Formula  Space group  Functional  Result
Sn3PO4F3  R3  r2SCAN+rVV10  volume of the conventional unit cell (hexagonal axes, Z = 3) 546.8 Å³
AlIn₂B₃P₃Sb₃  P31m  r²SCAN  volume of the unit cell (Z = 1) 252.2 Å³; volume per atom 21.02 Å³
TiAgAl3  P3m1  optB88-vdW  volume of the conventional unit cell 92.95 Å³; number of formula units Z 1
CoNi  Pnma  r²SCAN  unit cell volume (8 atoms) 84.87 Å³
SrGa₄S₇  Pmn2₁  r²SCAN  unit cell volume 557.5 Å³; number of atoms in the cell 24
CdZnSSe  R3m  Stillinger-Weber (force field)  unit cell volume (hexagonal axes) 563.3 Å³; number of formula units Z 6; volume per atom 23.47 Å³
Ga₂AlN₃  P6₃mc  PBEsol  volume of the unit cell (Z = 2) 132.8 Å³; volume per atom 11.07 Å³
BaLaCu₂O₆  Fm-3m  r²SCAN  conventional cell volume 468.8 Å³; number of atoms in the cell 40
KZn₄AsTe₃  P6₃mc  r²SCAN  volume of the conventional unit cell 490.0 Å³; number of atoms in the cell 18; volume per atom 27.22 Å³
Ag₂AlBS₄  I-4  r²SCAN  volume of the unit cell (16 atoms) 298.2 Å³
Hf₂Rh₅PtB  Cm  r²SCAN  unit cell volume (Z = 2) 260.5 Å³; volume per atom 14.47 Å³
AgSbSe  Pnma  r²SCAN  unit-cell volume (12 atoms) 354.1 Å³
Sr₄Au  P2/m  r²SCAN  cell volume 243.2 Å³; number of formula units Z 1
Mn₆AlGaC₂  P4/mmm  SevenNet-0 (machine-learned potential)  unit-cell volume 110.9 Å³; number of formula units Z 1
NaCuFe₂S₄  Cm  r²SCAN  unit cell volume (Z = 2) 350.4 Å³
chalcopyrite ZnSnP₂  -  revPBE  volume of the unit cell (Z = 4) 379.8 Å³
RuPtGaAl  F-43m  HSE06  cell volume (Z = 4) 218.6 Å³; volume per atom 13.67 Å³
MgRh₂Zn₃  P2₁/m  r²SCAN  volume of the conventional unit cell 168.7 Å³; number of formula units Z 2
TlBi(CO₃)₂  C2/c  r²SCAN  unit cell volume (40 atoms) 582.8 Å³
MnBr₂  P-3m1  r2SCAN+U  volume of the conventional unit cell (3 atoms) 85.56 Å³; volume per atom 28.52 Å³
Rb₂NaHgF₆  Fm-3m  r2SCAN+SOC  volume of the unit cell 674.6 Å³; number of formula units Z 4
Ni₁₂Pt₂Si₇  P-6  r²SCAN  cell volume 236.5 Å³; number of atoms in the cell 21; volume per atom 11.26 Å³
Hf₅CN₄  I4/m  r²SCAN  cell volume 235.4 Å³; number of formula units Z 2
Ga₂ScInN₄  P4mm  r²SCAN  unit cell volume (8 atoms) 87.17 Å³